Formula & Symmetry & Functional & E$_{form}$ [eV atom⁻¹] \\
\hline
Cd4Sb3As & P21 & r2SCAN+rVV10 & -0.09 \\